Co6AlGe (P4/mmm) | r2SCAN meta-GGA | interband contribution to ε_2 at 0.5 eV 31 | interband contribution to ε_2 at 0.75 eV 35 | interband contribution to ε_2 at 1 eV 42 | interband contribution to ε_2 at 1.25 eV 26 | interband contribution to ε_2 at 1.5 eV 24 | interband contribution to ε_2 at 2 eV 15
Co2Ge3, (010) film, about 10 Å thick | DFT (PBEsol) | E_vac − E_F 4.53 eV
monoclinic Sn2AlTi8 (C2/m) | r2SCAN meta-GGA | ρλ figure of merit along the worst transport axis 58.7 ×10⁻¹⁶ Ω m²
chalcopyrite copper gallium telluride, uniaxial strain ∥ [001]: +1.5%, transverse dimensions constant | RS-DDH | calculated band gap 0.97 eV; vs lab value: unstrained CuGaTe2 (chalcopyrite, I-42d): band gap 1.23 eV
trigonal MnZn4S5 (P3m1) | r2SCAN meta-GGA | largest on-site spin moment (sphere-integrated) 4.10 μ_B
MgGa2GeN4 (I-42m) | G0W0 with the Wannier-Mott model (from r²SCAN) (remark: with the binding by the Wannier-Mott model) | calculated E_g^opt (G0W0+BSE) 3.71 eV
monoclinic GaK3P2O8 (C2/m) | DFT (PBEsol) (remark: without LO-TO splitting) | ω_max(Γ) 1113 cm⁻¹
a-As35Sb12Te53 | r²SCAN+rVV10 (remark: a learned potential made the glass; this method failed its lab check; its conductivities tend to be low) | k_AF (T = 300 K) 0.137 W m⁻¹ K⁻¹ | coefficient of thermal diffusivity at room temperature 0.112 mm²/s